orthorhombic Y2CuGaGe2 [Pmm2] was studied in DFT-r2SCAN, where its ΔHf equals -0.8 eV/atom.

Within DFT-r2SCAN, orthorhombic Pt2Ag5Au5 [Pmmm] is found to have a longest Au–X distance (X = first-shell neighbor) of 2.928 Å.

Within DFT-r2SCAN, monoclinic Mn2Pt4Cu3 [C2/m] is found to have a maximum sphere-projected spin moment of 3.98 μB.

rhombohedral CsCeCo2Br8 [R-3] was studied in r2SCAN+U+rVV10, where its on-site magnetic moment m_Ce equals 1.04 μB and its on-site magnetic moment m_Co equals 2.57 μB.

Within r2SCAN+D3(BJ), a (10-10)-oriented rhombohedral In3Se surface [R-3m] (5.7 Å thick layer) (remark: doubtful: it includes the strain energy of another functional's geometry) is found to have a surface energy per unit area of 0.5 J/m^2.

Within DFT-r2SCAN, MgCu6In [Amm2] is found to have a width of the energy range where the principal components of Re ε differ in sign of 0.00 eV and an avg. Im ε_inter for λ from 800 to 2500 nm of 33.

triclinic tetrathiafulvalene (C6H4S4) (under 1 GPa pressure) was studied in HSE12, where its calculated bandgap energy equals 2.8 eV.

trigonal TaNb4V [P-3m1] was studied in DFT-r2SCAN, where its real part ε1 of the complex permittivity for 633 nm light equals -5.5 and its imaginary permittivity ε″ at 633 nm equals 19.